{"compound": "NiPd4O5", "space_group": "Cccm", "method": "r²SCAN+U", "total spin moment per formula unit [μB]": 0.00}
{"compound": "Ba2Sr2Ni8CrV7O32", "space_group": "P1", "method": "r²SCAN+U", "total spin moment per formula unit [μB]": 0.00}
{"compound": "CrV2Ti3N6", "space_group": "C2/m, monoclinic", "method": "hybrid DFT (HSE06)", "remark": "another spin order may be lower", "total spin moment per formula unit [μB]": 5.14}
{"compound": "LaAlMnO5", "space_group": "P31", "method": "PBE+U", "remark": "another spin order may be lower", "total spin moment per formula unit [μB]": 3.00}